{"compound": "La2Mg15Zn2", "space_group": "R-3m, rhombohedral", "method": "r2SCAN", "electric field gradient V_zz at La [×10²¹ V/m²]": -0.43, "EFG asymmetry parameter η at the La site": 0.00, "magnitude of e²qQ/h at the La site [MHz]": 2.12, "highest NQR transition frequency for La [MHz]": 0.455, "electric field gradient V_zz at Zn [×10²¹ V/m²]": -2.00, "EFG asymmetry parameter η at the Zn site": 0.00}
{"compound": "NaCeSiS4", "space_group": "P2_1/m, monoclinic", "method": "r2SCAN", "net magnetic moment μ [μB/atom]": 0.00}
{"compound": "(11-20) FrCrSe2 surface", "space_group": "R3m, rhombohedral", "system": "3.9 Å slab", "method": "rMGGAC", "highest spin moment of any atom [Bohr magnetons]": 3.291}
{"compound": "TiRuO4", "space_group": "I4_1md, tetragonal", "method": "r2SCAN+U", "V/N [A^3/atom]": 10.6}
{"compound": "CrNbO4", "space_group": "Pbcn, orthorhombic", "method": "r2SCAN+U", "Curie transition temperature [K]": 23, "T_MFA [K]": 33, "Curie–Weiss θ [K]": 33, "energy span of the magnon dispersion [meV]": 12, "spin-wave stiffness [meV Å²]": 14, "exchange stiffness [pJ/m]": 0.26}
{"compound": "CaYSb", "space_group": "I4/mmm", "method": "r2SCAN+rVV10", "compression modulus [GPa]": 53}
{"compound": "TiNbPt6", "space_group": "P4/mmm, tetragonal", "method": "WC", "enthalpy of formation [eV atom⁻¹]": -0.70}
{"compound": "KCaScCl6", "space_group": "P-31c, trigonal", "method": "r2SCAN+rVV10", "compression modulus [GPa]": 19}